1. monoclinic ordered Mg$_{0.5}$Zn$_{0.25}$Hg$_{0.25}$Te (Pm, no. 6): DFT-HSE06 volume of the unit cell 262.8 Å³, number of atoms in the cell 8
2. polar orthorhombic HfO$_2$ (Pca2$_1$, no. 29): DFT-PBEsol volume of the unit cell (Z = 4) 132.2 Å³